DFT results

- orthorhombic K₂CuMn₂(SH)S₃ (space group Aem2, no. 39): a study of an altermagnet's splitting in HSE06 (with r2SCAN's k-mesh correction) (remark: from a coarse k-mesh) average altermagnetic spin splitting (HSE06) 0.061 eV